r2SCAN run on RbYS₂O₈ (P-3m1, no. 164) finished: hole polaron level above the VBM = 3.02 eV, energy gain upon hole self-trapping = 1.29 eV